wolframite-type MnMoO$_{4}$ by HSE06 => unit cell volume 137.4 Å³, number of atoms in the cell 12
La2BC2 (C2/m) by r2SCAN => unit cell volume 173.4 Å³, number of atoms in the cell 10
Hg1 Na1 P1 (P6$_{3}$mc, No. 186) by r2SCAN => unit cell volume (Z = 2) 152.9 Å³
C3 Ge1 Hf3 Sn1 (Amm2, No. 38) by r2SCAN => unit cell volume (16 atoms) 296.3 Å³, volume per atom 18.52 Å³
Cd4 Hg2 S3 Se2 Te1 (C2, No. 5) by SevenNet-0 (machine-learned potential) => unit cell volume 702.9 Å³, number of formula units Z 2, volume per atom 29.29 Å³
As1 Nb1 Ti1 Zr1 (Cmcm, No. 63) by r2SCAN => unit cell volume 287.7 Å³, number of formula units Z 4
Cs2 O7 S2 (C2/c, No. 15) by r2SCAN => unit cell volume (Z = 4) 855.4 Å³
Cr1 O8 Ti2 V2 (P1, No. 1) by r2SCAN+U => unit cell volume (Z = 2) 264.4 Å³, volume per atom 10.17 Å³
SrAu3Zn2 (P6/mmm) by r2SCAN => unit cell volume 120.9 Å³, number of formula units Z 1, volume per atom 20.15 Å³
Se1 Sn2 (P6$_{3}$/mmc, No. 194) by optB88-vdW => unit cell volume (6 atoms) 173.8 Å³
Cl1 Ge2 La3 (Immm, No. 71) by r2SCAN => unit cell volume (Z = 2) 357.6 Å³, volume per atom 29.80 Å³
α-LiAlO2 (R-3m) by MACE-MPA-0 (machine-learned potential) => unit cell volume (hexagonal axes, Z = 3) 99.84 Å³, volume per atom 8.320 Å³
hexagonal ZrO by CHGNet 0.3.0 (machine-learned potential) => unit cell volume (6 atoms) 80.45 Å³
C$_{10}$H$_{10}$Br$_{2}$N$_{2}$O$_{3}$ (P$\bar{1}$, No. 2) by r2SCAN+rVV10 => unit cell volume (Z = 2) 580.0 Å³
Hf3 Sn4 V4 Zr1 (Amm2, No. 38) by r2SCAN => unit cell volume (24 atoms) 462.3 Å³
Ge1 Hf1 O3 (Amm2, No. 38) by SevenNet-0 (machine-learned potential) => unit cell volume 140.4 Å³, number of atoms in the cell 10, volume per atom 14.04 Å³
Al1 Pt4 Zn3 (I4/mmm, No. 139) by r2SCAN => unit cell volume 226.9 Å³, number of formula units Z 2
Ge2 S3 Sn1 (Cm, No. 8) by PET-OMAD-S (machine-learned potential) (remark: doubtful: it relaxed to a cell whose proportions differ from the given one's by over 8%) => unit cell volume 250.3 Å³, number of atoms in the cell 12
Ag2 Al15 Ni1 Ti3 (Cm, No. 8) by r2SCAN+rVV10 => unit cell volume 666.0 Å³, number of formula units Z 2
Au7 Bi2 Ga1 (P$\bar{4}$m2, No. 115) by r2SCAN => unit cell volume 208.2 Å³, number of formula units Z 1, volume per atom 20.82 Å³
Ni6GeBi3S4 (Cm) by r2SCAN+rVV10 => unit cell volume 485.5 Å³, number of formula units Z 2
Mg5 Sr1 Zn2 (Immm, No. 71) by r2SCAN => unit cell volume 380.6 Å³, number of atoms in the cell 16, volume per atom 23.79 Å³
H3 Mo16 Ta2 Te24 (P$\bar{1}$, No. 2) by r2SCAN => unit cell volume 1120 Å³, number of formula units Z 1
Sc2Ge2O7 (Fd-3m) by rigid-ion Morse (force field) => unit cell volume 915.9 Å³, number of formula units Z 8, volume per atom 10.41 Å³